Computed values

PBE predicts that orthorhombic PdNiGe₂ (palladium nickel germanide) in Pmn2₁, orthorhombic has a conventional cell volume of 124.0 Å³, a number of atoms in the cell of 8 and a volume per atom of 15.50 Å³. r2SCAN predicts that Mg2ZrPb in P4/mmm has a conventional cell volume (4 atoms) of 88.08 Å³. SevenNet-0 (machine-learned potential) predicts that rhombohedral BaSrSn₂H₁₂ (barium strontium tin hydride) in R-3m, rhombohedral has a conventional cell volume (hexagonal axes, 48 atoms) of 615.5 Å³ and a volume per atom of 12.82 Å³. r2SCAN gives monoclinic NaH₃Se₂O₆ in P2₁/c, monoclinic a conventional cell volume of 287.0 Å³ and a number of atoms in the cell of 24. PBEsol predicts that IrRhIn2 in Pmmm has a conventional cell volume (Z = 1) of 65.52 Å³. PBE+D4 gives rhombohedral MgInAlO₄ (magnesium indium aluminum oxide) in R3m, rhombohedral a conventional cell volume (hexagonal axes) of 237.0 Å³ and a number of formula units Z of 3. PET-OMat-S (machine-learned potential) predicts that MnPd2Sn in Fm-3m has a conventional cell volume of 264.9 Å³ and a number of formula units Z of 4. PBEsol predicts that monoclinic intermetallic CuZr in Cm, monoclinic has a conventional cell volume (16 atoms) of 270.3 Å³ and a volume per atom of 16.89 Å³. PBE predicts that NiAs-type SnCu in P6₃/mmc, hexagonal has a conventional cell volume (4 atoms) of 77.29 Å³. LAK gives L12-ordered Fe₃Pt a conventional cell volume (4 atoms) of 55.02 Å³. HSE06 gives BaAlGeH in Cc a conventional cell volume (Z = 4) of 329.0 Å³. r2SCAN+rVV10 gives monoclinic HfBrCl in P2₁/m, monoclinic a conventional cell volume (Z = 2) of 140.1 Å³.